Calculated properties

* P63/mmc ScTe(10-11) on P-6m2 WC(10-10): r2SCAN+rVV10 work of separation 2.83 J/m², shortest distance across 2.14 Å, contact potential -1.83 eV
* bcc W(110)/tetragonal TiGa3(001): r2SCAN+rVV10 work of separation 4.93 J/m², shortest distance across 2.59 Å, contact potential 0.679 eV
* Fm-3m Cu(100) on Fm-3m Ni(100), fit 2: r2SCAN+rVV10 work of separation 4.85 J/m², shortest distance across 2.49 Å, contact potential -0.407 eV
* tetragonal Cu2S(101)/tetragonal BaTiO3(100): r2SCAN+rVV10 work of separation 0.680 J/m², shortest distance across 1.87 Å, interface dipole 2.33 eV
* trigonal SrMg2Bi2(10-11)/trigonal TiS2(0001): r2SCAN+rVV10 work of separation 0.740 J/m², shortest distance across 2.54 Å
* tetragonal AgAlSe2(110)/tetragonal InGaP2(100) [zincblende (110)], coincidence cell 2: r2SCAN+rVV10 work of separation 0.58 J/m², shortest distance across 2.30 Å, interface dipole -0.01 eV
* cubic TbHg(110)/trigonal HfS2(0001): r2SCAN+rVV10 (remark: this method failed a lab check: work of separation) work of separation 1.37 J/m²
* tetragonal WSi2(101)/hexagonal LaSeF(10-10): r2SCAN+rVV10 (remark: this method failed a lab check: work of separation) work of separation 0.45 J/m²
* P-1 HfZrO4(001) [baddeleyite (001)] on P-31m SrSb2O6(10-12): r2SCAN+rVV10 work of separation 1.67 J/m², shortest distance across 1.97 Å, interface dipole -0.07 eV
* P63/mmc Ru(10-10) on Pmmn Cu3Sn(001): r2SCAN+rVV10 work of separation 4.26 J/m², shortest distance across 2.67 Å, contact potential 0.20 eV
* Cmcm ScGe2(010) on P63/mmc C(0001): r2SCAN+rVV10 work of separation 0.785 J/m², shortest distance across 2.57 Å, contact potential -1.38 eV
* Fm-3m Ir(111) on P63/mmc Re(0001): r2SCAN+rVV10 work of separation 7.01 J/m², shortest distance across 2.67 Å, contact potential 0.496 eV